Calculations on trigonal Pb2Bi2S5 (P3m1) (P3m1-ordered, unlike-pair fraction 36%) with DFT-LDA (remark: doubtful: it includes the strain energy of another functional's geometry) yield an energy difference ΔE with respect to the P-3m1 arrangement having 29% dissimilar-atom pairs of 17.60 meV/atom.